Simulation summary

Ca2CuO3 (space group Immm), +2% biaxial strain in the (100) plane / PBEsol / softest optical mode frequency at q = 0 (negative if unstable): 155.3 cm⁻¹
K4Na2AsP (space group P-6m2) / r2SCAN / softest optical mode frequency at q = 0 (negative if unstable): 60.55 cm⁻¹
CuIn3P2S2 (space group P-4m2) / LDA / softest optical mode frequency at q = 0 (negative if unstable): 51.50 cm⁻¹
Mg₂LaAg (space group #216) / PBEsol / softest optical mode frequency at q = 0 (negative if unstable): 91.03 cm⁻¹ / λe-ph: 0.195 / electron mean free path λ (300 K): 11.08 nm
CoRh₂Zn (space group #123) / MACE-MPA-0 (machine-learned potential) / softest optical mode frequency at q = 0 (negative if unstable): -33.21 cm⁻¹
AuAg₂ (space group #12), (001) in-plane biaxial strain of -2.25% / PBEsol / softest optical mode frequency at q = 0 (negative if unstable): 50.79 cm⁻¹
HfPdAgCd (space group #216) / PBEsol / softest optical mode frequency at q = 0 (negative if unstable): 103.4 cm⁻¹
In₂SnTe (space group #122) / LDA / softest optical mode frequency at q = 0 (negative if unstable): 34.30 cm⁻¹
Fe₆ZnSi (space group #123) / r2SCAN (remark: doubtful: it relaxed to a cell whose proportions differ from the given one's by over 8%) / softest optical mode frequency at q = 0 (negative if unstable): 157.8 cm⁻¹
monoclinic ZnWO₄, uniaxial strain ε = -2% along [010] / r2SCAN / softest optical mode frequency at q = 0 (negative if unstable): 89.65 cm⁻¹
BN (space group #216), under +4.5% shear between [110] and [001] / r2SCAN / softest optical mode frequency at q = 0 (negative if unstable): 973.7 cm⁻¹
CsScS₂ (space group #194), uniaxial strain ε = -4.5% along [11̄00] / vdW-DF3-opt2 / softest optical mode frequency at q = 0 (negative if unstable): 49.30 cm⁻¹